First-principles data

Within PBEsol, Si$_3$GeSn$_2$ (I$\bar{4}$m2, tetragonal) is found to have a VRH shear modulus G of 42.55 GPa, a modulus of elasticity (Hill average) of 105.3 GPa, a second-order elastic constant C$_{11}$ of 129.1 GPa, a second-order elastic constant C$_{12}$ of 23.70 GPa and a second-order elastic constant C$_{13}$ of 46.40 GPa.
Within HSE06, CsNiPu2S4 (Cmcm) is found to have a calculated min. direct gap of 0.61 eV.